| crystal | space group | theory | result |
|---|---|---|---|
| stannite Cu2CdGeSe4 | I-42m, #121 | GGA-PBEsol | cell volume V 363.4 Å³; number of atoms in the cell 16; volume per atom 22.71 Å³ |
| ThNiH3 | Cmcm, #63 | r2SCAN meta-GGA | cell volume V 208.0 Å³; number of formula units Z 4 |
| BaHfWO6 | P-1, #2 | r2SCAN meta-GGA | cell volume V 1150 Å³; number of atoms in the cell 72 |
| CdBr2 | P63mc, #186 | r2SCAN+rVV10 | cell volume V 172.4 Å³; number of formula units Z 2; volume per atom 28.73 Å³ |
| K3NaO2 | R-3m, #166 | HSE06 hybrid DFT | cell volume V (hexagonal axes) 720.0 Å³; number of formula units Z 6; volume per atom 20.00 Å³ |
| β-Ga2O3 | - | PET-OMAD-S (machine-learned potential) | cell volume V (Z = 4) 211.5 Å³ |
| KICl2 | P63/mmc | r2SCAN+SOC | cell volume V (Z = 2) 333.8 Å³ |
| WAu5Zn2 | Fmmm, #69 | GGA-PBEsol | cell volume V 514.3 Å³; number of formula units Z 4 |
| CdS | R3m, #160 | PET-OMAD-S+D3(BJ) (machine-learned potential) | cell volume V (hexagonal axes) 721.1 Å³; number of atoms in the cell 30 |
| MgSc2Ag | Fm-3m | OFR2 | cell volume V (16 atoms) 332.8 Å³; volume per atom 20.80 Å³ |
| LiGaAsI | R3m, #160 | GGA-PBE | cell volume V (hexagonal axes, 12 atoms) 335.0 Å³ |
| ordered Mg0.5Zn0.5S0.75Te0.25 | P3m1, #156 | PBEsol+U | cell volume V 180.6 Å³; number of atoms in the cell 8 |
| Li2ZnSiSe4 | I-4, #82 | r2SCAN meta-GGA | cell volume V 363.7 Å³; number of formula units Z 2 |
| RbCdYBr3Cl3 | P1, #1 | r2SCAN meta-GGA | cell volume V (Z = 1) 316.6 Å³; volume per atom 35.18 Å³ |
| ZrNbHgC | P-3m1, #164 | r2SCAN meta-GGA | cell volume V 135.4 Å³; number of formula units Z 2 |
| VPt6In | P4/mmm, #123 | r2SCAN meta-GGA | cell volume V (Z = 1) 123.7 Å³ |
| Sr2SnO4 | P21/m | GGA-PBEsol | cell volume V 246.6 Å³; number of atoms in the cell 14 |
| PbCdSe2 | P-6m2, #187 | r2SCAN+rVV10 | cell volume V 276.8 Å³; number of atoms in the cell 8 |
| AuCu2VSe4 | P-42m, #111 | r2SCAN meta-GGA | cell volume V (8 atoms) 187.0 Å³ |
| Cu2Si7O15 | P21, #4 | r2SCAN meta-GGA | cell volume V (48 atoms) 603.4 Å³ |
| LuCo5 | P6/mmm, #191 | r2SCAN meta-GGA | cell volume V 80.31 Å³; number of atoms in the cell 6 |
| Ra2LaSbO6 | Fm-3m | r2SCAN meta-GGA | cell volume V 667.2 Å³; number of atoms in the cell 40 |
| BeAl2VO6 | P21/c, #14 | r2SCAN+U | cell volume V 346.0 Å³; number of formula units Z 4 |
| Ce2Cd2Ga6Sb9 | P-3m1, #164 | GGA-PBE | cell volume V (19 atoms) 586.9 Å³ |